First-principles data

GeSiO4 (Cmmm) was studied in PBE, where its unit-cell volume equals 107.4 Å³ and its number of formula units Z equals 2.